compound; space group; case; functional; longest Si bond length in the first coordination shell [angstrom]; mean strain normal to the load axis [%]
CrB-type YSi; Cmcm; +0.8% uniaxial strain along [100]; r²SCAN; 2.494; -0.190